- antifluorite Mg2C, p-type conduction: HSE06 + spin-orbit coupling absolute Seebeck coefficient S(T = 300 K) at doping level N = 1e+18 cm⁻³ 684 μV/K, absolute Seebeck coefficient S(T = 300 K) at doping level N = 1e+19 cm⁻³ 486 μV/K, absolute Seebeck coefficient S(T = 300 K) at doping level N = 1e+20 cm⁻³ 289 μV/K, absolute Seebeck coefficient S(T = 300 K) at doping level N = 1e+21 cm⁻³ 108 μV/K
- orthorhombic In3VO7 [#63], p-type conduction: HSE06 + spin-orbit coupling absolute Seebeck coefficient S(T = 300 K) at doping level N = 1e+18 cm⁻³ 615 μV/K, absolute Seebeck coefficient S(T = 300 K) at doping level N = 1e+19 cm⁻³ 419 μV/K, absolute Seebeck coefficient S(T = 300 K) at doping level N = 1e+20 cm⁻³ 239 μV/K, absolute Seebeck coefficient S(T = 300 K) at doping level N = 1e+21 cm⁻³ 126 μV/K
- orthorhombic Rb2O2H2SeCl4 [#36], p-type conduction: r2SCAN + spin-orbit coupling absolute Seebeck coefficient S(T = 300 K) at doping level N = 1e+18 cm⁻³ 618 μV/K, absolute Seebeck coefficient S(T = 300 K) at doping level N = 1e+19 cm⁻³ 421 μV/K, absolute Seebeck coefficient S(T = 300 K) at doping level N = 1e+20 cm⁻³ 232 μV/K, absolute Seebeck coefficient S(T = 300 K) at doping level N = 1e+21 cm⁻³ 83 μV/K
- 6H-ZnSe [P63mc], electrons: HSE06 + spin-orbit coupling absolute Seebeck coefficient S(T = 300 K) at doping level N = 1e+18 cm⁻³ -240 μV/K, absolute Seebeck coefficient S(T = 300 K) at doping level N = 1e+19 cm⁻³ -83 μV/K
- rhombohedral ordered Hg0.5Cd0.5Te0.5S0.5 [#160], p-type conduction: r2SCAN + spin-orbit coupling (remark: The undoped crystal's own electrons and holes change the coefficient by 10 μV/K or more up to 10¹⁹ per cm³ at 300 K, up to 10¹⁹ at 600 K and up to 10²⁰ at 900 K, and the second set's often at heavier doping and lower temperature too. Those values, of which some even have their sign reversed, hang on the gap, and on giving electrons and holes the same relaxation time. r2SCAN can close a real gap. HSE06 gives these bands a gap of 0.04 eV) absolute Seebeck coefficient S(T = 300 K) at doping level N = 1e+18 cm⁻³ 46 μV/K, absolute Seebeck coefficient S(T = 300 K) at doping level N = 1e+19 cm⁻³ 144 μV/K, absolute Seebeck coefficient S(T = 300 K) at doping level N = 1e+20 cm⁻³ 64 μV/K, absolute Seebeck coefficient S(T = 300 K) at doping level N = 1e+21 cm⁻³ 22 μV/K
- monoclinic Zn2GaAsO6 [#15], conduction-band electrons: HSE06 + spin-orbit coupling absolute Seebeck coefficient S(T = 300 K) at doping level N = 1e+18 cm⁻³ -332 μV/K, absolute Seebeck coefficient S(T = 300 K) at doping level N = 1e+19 cm⁻³ -150 μV/K, absolute Seebeck coefficient S(T = 300 K) at doping level N = 1e+20 cm⁻³ -41 μV/K
- orthorhombic SrZnHf2N4 [#63], p-type conduction: r2SCAN + spin-orbit coupling (remark: The undoped crystal's own electrons and holes change the coefficient by 10 μV/K or more up to 10¹⁸ per cm³ at 900 K, and the second set's often at heavier doping and lower temperature too. Those values hang on the gap, and on giving electrons and holes the same relaxation time. r2SCAN usually makes a gap too narrow. HSE06 gives these bands a gap of 1.57 eV) absolute Seebeck coefficient S(T = 300 K) at doping level N = 1e+18 cm⁻³ 480 μV/K, absolute Seebeck coefficient S(T = 300 K) at doping level N = 1e+19 cm⁻³ 293 μV/K, absolute Seebeck coefficient S(T = 300 K) at doping level N = 1e+20 cm⁻³ 175 μV/K, absolute Seebeck coefficient S(T = 300 K) at doping level N = 1e+21 cm⁻³ 95 μV/K
- orthorhombic CsLi2Cl3 [#60], conduction-band electrons: r2SCAN + spin-orbit coupling absolute Seebeck coefficient S(T = 300 K) at doping level N = 1e+18 cm⁻³ -383 μV/K, absolute Seebeck coefficient S(T = 300 K) at doping level N = 1e+19 cm⁻³ -194 μV/K, absolute Seebeck coefficient S(T = 300 K) at doping level N = 1e+20 cm⁻³ -59 μV/K
- trigonal SrMgZnF6 [#163], conduction-band electrons: HSE06 + spin-orbit coupling absolute Seebeck coefficient S(T = 300 K) at doping level N = 1e+18 cm⁻³ -412 μV/K, absolute Seebeck coefficient S(T = 300 K) at doping level N = 1e+19 cm⁻³ -220 μV/K, absolute Seebeck coefficient S(T = 300 K) at doping level N = 1e+20 cm⁻³ -72 μV/K